Computed values

Crystal & Space group & Functional & Result \\
\hline
Na4Cr2O8·3H2O & Fdd2 & r2SCAN & unit cell volume 2018 Å³; number of atoms in the cell 184 \\
LuZnAsO & R-3m & r2SCAN & unit cell volume (hexagonal axes, Z = 6) 400.5 Å³ \\
half-Heusler titanium nickel stannide & F$\bar{4}$3m & PBEsol & unit cell volume 202.1 Å³; number of atoms in the cell 12 \\
TaVC$_{2}$ & P4/mmm & WC & unit cell volume 40.37 Å³; number of formula units Z 1 \\
NaLi$_{2}$Nb$_{3}$O$_{6}$ & Cm & MACE-MPA-0 (machine-learned potential) & unit cell volume 254.0 Å³; number of formula units Z 2; volume per atom 10.59 Å³ \\
β-zirconium chloronitride & - & PET-OMat-S+D3(BJ) (machine-learned potential) & unit cell volume (hexagonal axes, Z = 6) 308.6 Å³ \\
Zr$_{2}$Ni$_{2}$GaSb & I$\bar{4}$2d & PBEsol & unit cell volume (24 atoms) 423.4 Å³ \\
FrGaO$_{2}$ & I$\bar{4}$2d & PBEsol & unit cell volume (Z = 4) 289.9 Å³; volume per atom 18.12 Å³ \\